Calculated properties

Crystal & Symmetry & Theory & Lowest photon energy with direct absorption coefficient α_dir ≥ 1 μm⁻¹ [eV] & Calculated excess of the optical onset over the energy gap [eV] & Lowest photon energy with direct absorption coefficient α_dir ≥ 10 μm⁻¹ [eV] & Direct-transition absorption coefficient α(589 nm) [per μm] & Ideal solar cell efficiency η (thickness L = 0.5 μm, direct absorption) [%] \\
\hline
Cd3In2Cl8 & C2/m & r2SCAN+rVV10 shifted to the HSE06 gap & 3.81 & 0.11 & 4.18 & 0.00 & 0.2 \\